{"compound": "a-Si0.74C0.13N0.13 (mass density 2.398 g cm⁻³)", "method": "r2SCAN+rVV10", "remark": "a learned potential made the glass", "Cahill-Pohl minimum thermal conductivity at 300 K [W/(m K)]": 1.2, "Cahill-Pohl minimum thermal conductivity at high temperature [W/(m K)]": 1.5, "longitudinal speed of sound [km/s]": 8.10, "transverse speed of sound [km/s]": 4.93}
{"compound": "a-Te55As39Ge6", "method": "r2SCAN+rVV10", "remark": "a learned potential made the glass; its conductivities tend to be high", "Cahill-Pohl minimum thermal conductivity at 300 K [W/(m K)]": 0.25, "Cahill-Pohl minimum thermal conductivity at high temperature [W/(m K)]": 0.26, "longitudinal speed of sound [km/s]": 2.26, "transverse speed of sound [km/s]": 1.22}
{"compound": "a-Si0.15B0.22N0.31H0.32 (mass density 2.492 g cm⁻³)", "method": "r2SCAN+rVV10", "remark": "a learned potential made the glass", "Cahill-Pohl minimum thermal conductivity at 300 K [W/(m K)]": 1.9, "Cahill-Pohl minimum thermal conductivity at high temperature [W/(m K)]": 3.1, "longitudinal speed of sound [km/s]": 10.1, "transverse speed of sound [km/s]": 5.75}
{"compound": "a-Ga0.5In0.43Zn0.07O1.465", "method": "r2SCAN+rVV10", "remark": "a learned potential made the glass", "Cahill-Pohl minimum thermal conductivity at 300 K [W/(m K)]": 0.93, "Cahill-Pohl minimum thermal conductivity at high temperature [W/(m K)]": 1.0, "longitudinal speed of sound [km/s]": 4.97, "transverse speed of sound [km/s]": 2.57}